First-principles data

r2SCAN meta-GGA run on Hf2RuIn [P4/mmm] finished: computed electronic band gap = 0.00 eV
DFT (PBEsol) run on CeLi2In [P4/mmm], +4.5% shear strain between [001] and [100] finished: computed electronic band gap = 0.00 eV
r²SCAN+rVV10 run on La2FeGaC [P4/mmm], on the lattice of Sc2FeGaC finished: computed electronic band gap = 0.00 eV
GW (G0W0@r²SCAN) run on AlSiCN [P3m1] finished: computed electronic band gap = 4.92 eV
HSE06 hybrid DFT run on Li3Co3CrO8 [C2/m] finished: computed electronic band gap = 1.82 eV
r2SCAN meta-GGA run on MgMn2Pd9 [P4/mmm] finished: computed electronic band gap = 0.00 eV
r2SCAN meta-GGA run on V4CN3 [P-6m2] finished: computed electronic band gap = 0.00 eV
HSE06 hybrid DFT run on ZnIn2SnP4 [I-42m] finished: computed electronic band gap = 1.48 eV